Computed values

formula; space group; method; result
C3H2K2O5; P21/c; r2SCAN + spin-orbit coupling; "valence spin splitting 0.00 meV; valence spin splitting coefficient α 0.00 eV Å; conduction spin splitting 0.00 meV; conduction spin splitting coefficient α 0.00 eV Å"
Ba3La2UN6; C2/m, #12; r2SCAN + spin-orbit coupling; "valence spin splitting 0.00 meV; valence spin splitting coefficient α 0.00 eV Å; conduction spin splitting 0.00 meV; conduction spin splitting coefficient α 0.00 eV Å"
CaNb2O6; C2/m; r2SCAN + spin-orbit coupling; "valence spin splitting 0.00 meV; valence spin splitting coefficient α 0.00 eV Å; conduction spin splitting 0.00 meV; conduction spin splitting coefficient α 0.00 eV Å"
FrLuHgS3; Cmcm, #63; r2SCAN + spin-orbit coupling; "valence spin splitting 0.00 meV; valence spin splitting coefficient α 0.00 eV Å; conduction spin splitting 0.00 meV; conduction spin splitting coefficient α 0.00 eV Å"
He (helium); Fm-3m, #225; r2SCAN + spin-orbit coupling; "valence spin splitting 0.00 meV; valence spin splitting coefficient α 0.00 eV Å; conduction spin splitting 0.00 meV; conduction spin splitting coefficient α 0.00 eV Å"
CaAlGeF; P4/nmm, #129; r2SCAN + spin-orbit coupling; "valence spin splitting 0.00 meV; valence spin splitting coefficient α 0.00 eV Å; conduction spin splitting 0.00 meV; conduction spin splitting coefficient α 0.00 eV Å"
Cs2PuO5; P4/mmm, #123; r2SCAN + spin-orbit coupling; "valence spin splitting 0.00 meV; valence spin splitting coefficient α 0.00 eV Å; conduction spin splitting 0.00 meV; conduction spin splitting coefficient α 0.00 eV Å"
Mg6NiO8; Fm-3m, #225; r2SCAN + spin-orbit coupling; "valence spin splitting 0.00 meV; valence spin splitting coefficient α 0.00 eV Å; conduction spin splitting 0.00 meV; conduction spin splitting coefficient α 0.00 eV Å"
monoclinic TlGaSe2; C2/c; r2SCAN + spin-orbit coupling; "valence spin splitting 0.00 meV; valence spin splitting coefficient α 0.00 eV Å; conduction spin splitting 0.00 meV; conduction spin splitting coefficient α 0.00 eV Å"
C15H13Br4NO4; P-1, #2; r2SCAN + spin-orbit coupling; "valence spin splitting 0.00 meV; valence spin splitting coefficient α 0.00 eV Å; conduction spin splitting 0.00 meV; conduction spin splitting coefficient α 0.00 eV Å"
Ru(NH3)2(NO)Cl3; P21/c, #14; r2SCAN + spin-orbit coupling; "valence spin splitting 0.00 meV; valence spin splitting coefficient α 0.00 eV Å; conduction spin splitting 0.00 meV; conduction spin splitting coefficient α 0.00 eV Å"
C10H10Cl2N2; C2/c, #15; r2SCAN + spin-orbit coupling; "valence spin splitting 0.00 meV; valence spin splitting coefficient α 0.00 eV Å; conduction spin splitting 0.00 meV; conduction spin splitting coefficient α 0.00 eV Å"
BiAuO3; Cmcm, #63; r2SCAN + spin-orbit coupling; "valence spin splitting 0.00 meV; valence spin splitting coefficient α 0.00 eV Å; conduction spin splitting 0.00 meV; conduction spin splitting coefficient α 0.00 eV Å"
Ge2S3; Pnma, #62; r2SCAN + spin-orbit coupling; "valence spin splitting 0.00 meV; valence spin splitting coefficient α 0.00 eV Å; conduction spin splitting 0.00 meV; conduction spin splitting coefficient α 0.00 eV Å"
CsIrS2; R-3m, #166; r2SCAN + spin-orbit coupling; "valence spin splitting 0.00 meV; valence spin splitting coefficient α 0.00 eV Å; conduction spin splitting 0.00 meV; conduction spin splitting coefficient α 0.00 eV Å"
Cs5TaO4F2; Amm2; r2SCAN + spin-orbit coupling; "valence spin splitting 1 meV; conduction spin splitting 0.00 meV"